Simulation summary

Zn2AgF5 (C2/m, #12) by r2SCAN => cell volume V (Z = 6) 635.0 Å³
NiBa2Ge2 (P-1, #2) by r2SCAN => cell volume V 563.8 Å³, number of formula units Z 4, volume per atom 28.19 Å³
SnAu2ZnS4 (C2/m, #12) by r2SCAN => cell volume V (16 atoms) 351.2 Å³
PbZnAg2S2Te2 (Fmm2, #42) by PBEsol => cell volume V 852.3 Å³, number of atoms in the cell 32